DFT results

## RbAcSeS [R3m, rhombohedral]
DFT-HSE06 results
theoretical minimum direct band gap: 3.77 eV
theoretical Eg (with SOC): 3.48 eV
theoretical SOC-corrected minimum direct gap: 3.65 eV